| Formula | Symmetry | Theory | Remark | Result |
|---|---|---|---|---|
| CaFe<sub>2</sub>Si<sub>2</sub> | I4/mmm | r2SCAN | - | max. atomic moment 2.35 Bohr magnetons; magnetic polarization J 0.00 T; absolute value of the spin polarization at E<sub>F</sub> 0.0 %; FM stabilisation energy against the most favourable competing order -7 meV per magnetic atom |
| KYbIn5 | P4/mmm | r2SCAN | - | total magnetic moment per atom 0.00 μ_B/atom |
| chromium(III) selenide (Cr<sub>2</sub>Se<sub>3</sub>) | R-3c | r2SCAN | - | total magnetic moment per atom 1.20 μ_B/atom |
| LiMn2O4 | Imma | r2SCAN+U | the magnetic order is undecided | magnetic polarization J 0.50 T |